{"formula": "KNa2BN2", "sg": "I4/mmm", "xc": "r2SCAN", "hole polaron level above the VBM [eV]": 1.36, "self-trapped hole (STH) binding energy [eV]": 0.417}
{"formula": "rhombohedral SrHf(BO3)2", "sg": "R-3, rhombohedral", "xc": "r2SCAN", "hole polaron level above the VBM [eV]": 2.31, "self-trapped hole (STH) binding energy [eV]": 0.89}